Simulation summary

SrTiO2Se (Pmm2) / GGA-PBEsol / cell volume V 86.90 Å³ / number of formula units Z 1 / volume per atom 17.38 Å³
Ti3MoCo2Cu2 (P4mm) / HSE / cell volume V (8 atoms) 107.0 Å³ / volume per atom 13.38 Å³